optPBE-vdW run on PtTe5 in Cmmm, at 3 GPa finished: lowest optical phonon frequency at Γ (imaginary shown as negative) = 31.34 1/cm
PET-OMat-S (machine-learned potential) run on calcium gold arsenide (Ca2AuAs) in Fm-3m, No. 225 finished: lowest optical phonon frequency at Γ (imaginary shown as negative) = 66.12 1/cm
r2SCAN+D3(BJ) run on Bi2STeF2 in P3m1 finished: lowest optical phonon frequency at Γ (imaginary shown as negative) = 20.15 1/cm
r²SCAN run on gold tin antimonide (Au2SnSb) in R-3m, No. 166 finished: lowest optical phonon frequency at Γ (imaginary shown as negative) = 81.59 1/cm
HSE run on L10 iron platinum in P4/mmm, No. 123, uniaxial strain ε = +1% along [100] finished: lowest optical phonon frequency at Γ (imaginary shown as negative) = 163.4 1/cm
PET-OMAD-S (machine-learned potential) run on titanium niobium aluminum carbide (TiNb5Al2C4) in P3m1, No. 156 finished: lowest optical phonon frequency at Γ (imaginary shown as negative) = 62.45 1/cm
SevenNet-l3i5 (machine-learned potential) run on MgGdCu2 intermetallic in Fm-3m, No. 225 finished: lowest optical phonon frequency at Γ (imaginary shown as negative) = 80.44 1/cm
LDA run on silver palladium hydride (AgPdH3) in P63/mmc, No. 194, with the lattice vectors of KPdH3 finished: lowest optical phonon frequency at Γ (imaginary shown as negative) = -473.6 1/cm
SevenNet-0 (machine-learned potential) run on As2ILaO4 in P4/mmm, No. 123 finished: lowest optical phonon frequency at Γ (imaginary shown as negative) = -293.4 1/cm
GGA-PBEsol run on ordered Ga0.5Al0.5N in P4/nmm, No. 129, shear strain of +3% between the [110] and [001] directions finished: lowest optical phonon frequency at Γ (imaginary shown as negative) = 156.4 1/cm, orientation-averaged phonon thermal conductivity at 300 K = 17.18 W/m·K, phonon thermal conductivity perpendicular to the c-axis at 300 K = 19.42 W/m·K, κ_L along the c axis at 300 K = 12.70 W/m·K, average lattice thermal conductivity of the isotopically pure crystal at 300 K = 17.25 W/m·K
GGA-PBEsol run on HgZnSe2 in I-42d, at 4.5 GPa finished: lowest optical phonon frequency at Γ (imaginary shown as negative) = 18.35 1/cm
r²SCAN run on TaPt5 intermetallic in Cmmm, No. 65, at 2 GPa finished: lowest optical phonon frequency at Γ (imaginary shown as negative) = 93.72 1/cm
rVV10 run on CSe2TaV in P3m1, No. 156 finished: lowest optical phonon frequency at Γ (imaginary shown as negative) = 99.95 1/cm
PET-OMAD-S (machine-learned potential) run on GaHfInN4Zn in Pm, No. 6 finished: lowest optical phonon frequency at Γ (imaginary shown as negative) = 89.23 1/cm
MACE-MPA-0 (machine-learned potential) run on Ca3Pt2Au intermetallic in P4/mmm, No. 123 finished: lowest optical phonon frequency at Γ (imaginary shown as negative) = 49.13 1/cm
GGA-PBEsol run on AgInGa2 in Pmm2 finished: lowest optical phonon frequency at Γ (imaginary shown as negative) = 46.69 1/cm